In₂Al₂N₃As (Pm, No. 6), (001)-plane biaxial strain: -3%, cell clamped out of plane; r²SCAN; min. optical phonon freq. at Γ (imag. as negative): 52.35 cm-1